Calculated properties

r2SCAN run on indium sulfide (In3S4) (I-43m, #217) finished: volume of the conventional unit cell = 1277 Å³, number of formula units Z = 8
HSE06 run on Ruddlesden–Popper Sr3Ti2O7 (I4/mmm, #139) finished: unit cell volume = 307.4 Å³, number of atoms in the cell = 24, volume per atom = 12.81 Å³
rev-vdW-DF2 run on lithium zinc nitride (LiZnN) (P42/mmc, #131) finished: unit cell volume (6 atoms) = 59.64 Å³, volume per atom = 9.940 Å³
r2SCAN run on cesium beryllium scandium selenide (CsBeScSe3) (Cmcm, #63) finished: unit-cell volume (Z = 4) = 645.1 Å³, volume per atom = 26.88 Å³
PET-MAD-S 1.6 (machine-learned potential) run on ordered Ga0.6Al0.4As (C2/m, #12) finished: volume of the unit cell = 373.9 Å³, number of atoms in the cell = 20
r2SCAN run on Mn4FeGa intermetallic (Cmmm, #65) finished: cell volume = 158.5 Å³, number of formula units Z = 2, volume per atom = 13.21 Å³
r2SCAN run on ZrTiGe2N5 (C2/m, #12) finished: conventional cell volume = 1255 Å³, number of formula units Z = 12
MACE-MPA-0 (machine-learned potential) run on ReAlB4 (P6/mmm) finished: cell volume V = 50.58 Å³, number of atoms in the cell = 6, volume per atom = 8.429 Å³
LDA run on Cd2Hg2Se3S (Pm) finished: unit cell volume = 210.3 Å³, number of atoms in the cell = 8
HSE12 run on ordered HfAuIn0.75Ga0.25 (P-43m, #215) finished: unit cell volume = 259.7 Å³, number of atoms in the cell = 12
r2SCAN run on α-V2O5 (Pmmn) finished: unit cell volume (Z = 2) = 175.7 Å³
HSE06 run on Cu5Pd3Sn3 intermetallic (Cm, #8) finished: unit cell volume (22 atoms) = 336.1 Å³
r2SCAN run on Ni2BiSbAs2 (P21, #4) finished: unit cell volume = 224.5 Å³, number of formula units Z = 2, volume per atom = 18.71 Å³
PBE run on Pt6GeSi5 (Pm) finished: cell volume V (Z = 1) = 181.2 Å³
r2SCANh run on Lu3AgSiS7 (P63, #173) finished: volume of the conventional unit cell = 475.7 Å³, number of atoms in the cell = 24
r2SCAN+rVV10 run on A15 Mo3Sn (Pm-3n) finished: volume of the unit cell = 131.7 Å³, number of formula units Z = 2
r2SCAN run on Fr2AgCmF6 (Fm-3m, #225) finished: unit cell volume (40 atoms) = 842.4 Å³
PET-OMat-S (machine-learned potential) run on TiTaMoCo intermetallic (Imm2, #44) finished: unit cell volume = 122.4 Å³, number of formula units Z = 2
r2SCAN run on PdZnInGa intermetallic (I4mm, #107) finished: unit cell volume = 144.4 Å³, number of formula units Z = 2
PBE run on cubic antiperovskite Ca3AuN finished: unit cell volume = 113.1 Å³, number of atoms in the cell = 5
SOGGA11 run on MnFe3In4 intermetallic (P4/mmm, #123) finished: volume of the conventional unit cell (Z = 1) = 143.4 Å³, volume per atom = 17.93 Å³
PW91 run on Heusler LiPd2Ge finished: cell volume = 227.8 Å³, number of formula units Z = 4, volume per atom = 14.24 Å³
r2SCAN run on KCa(NH2)3 (P21/c, #14) finished: cell volume = 483.6 Å³, number of atoms in the cell = 44, volume per atom = 10.99 Å³
PET-OMAD-S+D3(BJ) (machine-learned potential) run on BiSbTe3 (R3m, #160) finished: volume of the unit cell (hexagonal axes) = 458.3 Å³, number of formula units Z = 3